First-principles data

Compound	Space group	Functional	Formation energy [eV/atom]
triclinic Mg3ZnTi2Si2O12	P1, triclinic	SevenNet-l3i5+D3(BJ) (machine-learned potential)	-2.74
rhombohedral YBe3As3	R-3, rhombohedral	r²SCAN	-0.66
monoclinic CaAlPaO5	C2/c, monoclinic	r²SCAN	-3.53
monoclinic U2S3I2	C2/m, monoclinic	r2SCAN+rVV10	-1.46